HSE06 gives a (131) slab of Sc2Se3 (space group C2/c) (Sc2Se3-terminated, with Sc2Se3 beneath, from the bulk band edges) a surface ionization energy of 5.59 eV.